{"formula": "high-temperature BaO3Si", "case": "N incorporated on the O sublattice (N(O))", "xc": "r2SCAN, against HSE06's band edges", "donor depth below E_c [eV]": 5.60, "depth of the deepest nitrogen defect level [eV]": 2.35, "acceptor ionization energy [eV]": 2.35}
{"formula": "Cs2PdTe2", "sg": "#59", "case": "H interstitial (H(i))", "xc": "r2SCAN+rVV10, against HSE06's band edges", "donor depth below E_c [eV]": 0.88, "ionisation energy of the defect's deepest level with respect to the closer band edge [eV]": 0.40, "ΔE_form(H_i, q = +1) at the VBM [eV]": 1.16}